First-principles data

Formula, Symmetry, Functional, Result
Sr₂NiCuAs₂, "P6̄m2, #187", SevenNet-l3i5 (machine-learned potential), cell volume (6 atoms) 133.4 Å³; volume per atom 22.23 Å³
CdMg3Se4, I-42m, MACE-MPA-0 (machine-learned potential), unit cell volume 444.9 Å³; number of formula units Z 2
CdSnAsSb, "I2₁2₁2₁, #24", DFT (PBEsol), unit cell volume 496.8 Å³; number of atoms in the cell 16
Ruddlesden–Popper Sr3V2O7, I4/mmm, PET-OMAD-S (machine-learned potential), cell volume (24 atoms) 289.3 Å³
Na₃SbO₄, "P2/c, #13", DFT (r2SCAN), volume of the conventional unit cell 193.9 Å³; number of atoms in the cell 16; volume per atom 12.12 Å³
Al(NH3)3Cl3, P-1, r2SCAN+rVV10, volume of the conventional unit cell (Z = 2) 341.1 Å³; volume per atom 10.66 Å³
YZn₂Al₂, "P4/nmm, #129", DFT (PBEsol), conventional cell volume 179.4 Å³; number of atoms in the cell 10
Tl₂SCl₆, "Immm, #71", DFT (PBEsol), cell volume (18 atoms) 446.4 Å³